{"formula": "hexagonal SnIrLu", "sg": "No. 189", "xc": "r2SCAN", "reflection dip wavelength λ_dip [nm]": 640, "reflectivity at the dip [%]": 35}